Simulation summary

1. Y6Co2Te (Immm): r²SCAN mean net atomic charge of Y from Bader analysis 1.05 e, mean net atomic charge of Co from Bader analysis -2.22 e, mean net atomic charge of Te from Bader analysis -1.86 e
2. Y2IrZnC (P4/mmm): r²SCAN mean net atomic charge of Y from Bader analysis 1.71 e, mean net atomic charge of Ir from Bader analysis -0.95 e, mean net atomic charge of Zn from Bader analysis -1.03 e, mean net atomic charge of C from Bader analysis -1.44 e
3. Sc2S3 (scandium sulfide) (C2/m, no. 12): r²SCAN mean net atomic charge of Sc from Bader analysis 1.88 e, mean net atomic charge of S from Bader analysis -1.25 e
4. intermetallic LaY3Pd2 (Pmc21, no. 26): r²SCAN mean net atomic charge of La from Bader analysis 1.02 e, mean net atomic charge of Y from Bader analysis 1.38 e, mean net atomic charge of Pd from Bader analysis -2.58 e
5. intermetallic Y4Rh3Zn (P4/mmm, no. 123): r²SCAN mean net atomic charge of Y from Bader analysis 1.59 e, mean net atomic charge of Rh from Bader analysis -1.78 e, mean net atomic charge of Zn from Bader analysis -1.02 e
6. C3H7CoNO7 (P212121, no. 19): r²SCAN+U+rVV10 mean net atomic charge of N from Bader analysis -0.64 e, mean net atomic charge of H from Bader analysis 0.35 e, mean net atomic charge of Co from Bader analysis 1.48 e, mean net atomic charge of C from Bader analysis 1.70 e, mean net atomic charge of O from Bader analysis -1.20 e
7. intermetallic Sr3CaAl8 (R3m, no. 160): r²SCAN mean net atomic charge of Sr from Bader analysis 1.20 e, mean net atomic charge of Ca from Bader analysis 1.29 e, mean net atomic charge of Al from Bader analysis -0.61 e
8. Mg2Pt8Sb (magnesium platinum antimonide) (P4/mmm, no. 123): r²SCAN mean net atomic charge of Mg from Bader analysis 1.66 e, mean net atomic charge of Pt from Bader analysis -0.53 e, mean net atomic charge of Sb from Bader analysis 0.90 e
9. CaPdPt3B (calcium palladium platinum boride) (P6/mmm, no. 191): r²SCAN mean net atomic charge of Ca from Bader analysis 1.48 e, mean net atomic charge of Pd from Bader analysis -0.26 e, mean net atomic charge of Pt from Bader analysis -0.54 e, mean net atomic charge of B from Bader analysis 0.38 e
10. NiRhPd (Cm): r²SCAN mean net atomic charge of Ni from Bader analysis 0.23 e, mean net atomic charge of Rh from Bader analysis -0.07 e, mean net atomic charge of Pd from Bader analysis -0.16 e
11. CsRbKH3 (cesium rubidium potassium hydride) (P21/m, no. 11): r²SCAN+rVV10 mean net atomic charge of Cs from Bader analysis 0.75 e, mean net atomic charge of Rb from Bader analysis 0.77 e, mean net atomic charge of K from Bader analysis 0.77 e, mean net atomic charge of H from Bader analysis -0.77 e
12. MoO5SiSr (C2/c, no. 15): r²SCAN+U mean net atomic charge of Sr from Bader analysis 1.66 e, mean net atomic charge of Mo from Bader analysis 2.40 e, mean net atomic charge of Si from Bader analysis 3.31 e, mean net atomic charge of O from Bader analysis -1.47 e
13. C6H8Br2O2S (P-1): r²SCAN+rVV10 mean net atomic charge of C from Bader analysis -0.06 e, mean net atomic charge of H from Bader analysis 0.11 e, mean net atomic charge of O from Bader analysis -1.38 e, mean net atomic charge of S from Bader analysis 2.61 e, mean net atomic charge of Br from Bader analysis -0.18 e
14. AgCr2S4 (silver chromium sulfide) (C2/m, no. 12): r²SCAN mean net atomic charge of Ag from Bader analysis 0.58 e, mean net atomic charge of Cr from Bader analysis 1.40 e, mean net atomic charge of S from Bader analysis -0.84 e
15. AgNiCo3O8 (silver nickel cobalt oxide) (C2/m, no. 12): r²SCAN+U mean net atomic charge of Ag from Bader analysis 1.04 e, mean net atomic charge of Ni from Bader analysis 1.46 e, mean net atomic charge of Co from Bader analysis 1.61 e, mean net atomic charge of O from Bader analysis -0.92 e
16. Pd6CuIn (P4/mmm): r²SCAN mean net atomic charge of Pd from Bader analysis -0.20 e, mean net atomic charge of Cu from Bader analysis 0.31 e, mean net atomic charge of In from Bader analysis 0.87 e
17. intermetallic CuAg5 (P4/mmm, no. 123): r²SCAN mean net atomic charge of Cu from Bader analysis 0.12 e, mean net atomic charge of Ag from Bader analysis -0.02 e
18. Cs2ZnSe2 (Ibam): r²SCAN+rVV10 mean net atomic charge of Cs from Bader analysis 0.77 e, mean net atomic charge of Zn from Bader analysis 0.76 e, mean net atomic charge of Se from Bader analysis -1.15 e
19. ScNiB4 (scandium nickel boride) (I4/mmm, no. 139): r²SCAN mean net atomic charge of Sc from Bader analysis 1.77 e, mean net atomic charge of Ni from Bader analysis -0.13 e, mean net atomic charge of B from Bader analysis -0.41 e
20. intermetallic Au6InGa (P4/mmm, no. 123): r²SCAN mean net atomic charge of Au from Bader analysis -0.27 e, mean net atomic charge of In from Bader analysis 0.92 e, mean net atomic charge of Ga from Bader analysis 0.69 e
21. A7 P: r²SCAN+rVV10 mean net atomic charge of P from Bader analysis 0.00 e
22. intermetallic Mg3Rh2IrIn3 (P-62m, no. 189): r²SCAN mean net atomic charge of Mg from Bader analysis 1.57 e, mean net atomic charge of Rh from Bader analysis -1.29 e, mean net atomic charge of Ir from Bader analysis -2.41 e, mean net atomic charge of In from Bader analysis 0.09 e
23. Ca3Cr2O12Si3 garnet: r²SCAN+U mean net atomic charge of Ca from Bader analysis 1.61 e, mean net atomic charge of Cr from Bader analysis 1.94 e, mean net atomic charge of Si from Bader analysis 3.30 e, mean net atomic charge of O from Bader analysis -1.55 e
24. FeRh6B3 (iron rhodium boride) (Cm, no. 8): r²SCAN mean net atomic charge of Fe from Bader analysis 0.76 e, mean net atomic charge of Rh from Bader analysis -0.15 e, mean net atomic charge of B from Bader analysis 0.05 e
25. C5H11Cl2O3V (P-1, no. 2): r²SCAN+rVV10 mean net atomic charge of V from Bader analysis 2.14 e, mean net atomic charge of H from Bader analysis 0.04 e, mean net atomic charge of C from Bader analysis 0.27 e, mean net atomic charge of O from Bader analysis -0.94 e, mean net atomic charge of Cl from Bader analysis -0.57 e
26. Y2Ir4ZnSn3 (P-4m2): r²SCAN mean net atomic charge of Y from Bader analysis 1.85 e, mean net atomic charge of Ir from Bader analysis -1.35 e, mean net atomic charge of Zn from Bader analysis 0.32 e, mean net atomic charge of Sn from Bader analysis 0.47 e
27. intermetallic Pd4Pt3Ga (C2/m, no. 12): r²SCAN mean net atomic charge of Pd from Bader analysis 0.04 e, mean net atomic charge of Pt from Bader analysis -0.36 e, mean net atomic charge of Ga from Bader analysis 0.93 e
28. intermetallic Ca8PdAu5 (I-4, no. 82): r²SCAN mean net atomic charge of Ca from Bader analysis 1.36 e, mean net atomic charge of Pd from Bader analysis -1.91 e, mean net atomic charge of Au from Bader analysis -1.79 e
29. NaPtCl5 (C2/c): r²SCAN+rVV10 mean net atomic charge of Na from Bader analysis 0.90 e, mean net atomic charge of Pt from Bader analysis 1.07 e, mean net atomic charge of Cl from Bader analysis -0.39 e
30. KNaC2 (Pnma): r²SCAN mean net atomic charge of K from Bader analysis 0.81 e, mean net atomic charge of Na from Bader analysis 0.84 e, mean net atomic charge of C from Bader analysis -0.83 e
31. Rb2PdCrS4 (rubidium palladium chromium sulfide) (Fddd, no. 70): r²SCAN+rVV10 mean net atomic charge of Rb from Bader analysis 0.82 e, mean net atomic charge of Pd from Bader analysis 0.18 e, mean net atomic charge of Cr from Bader analysis 1.29 e, mean net atomic charge of S from Bader analysis -0.78 e
32. intermetallic Ta2Nb2Pd (Fmmm, no. 69): r²SCAN mean net atomic charge of Ta from Bader analysis 0.01 e, mean net atomic charge of Nb from Bader analysis 0.39 e, mean net atomic charge of Pd from Bader analysis -0.81 e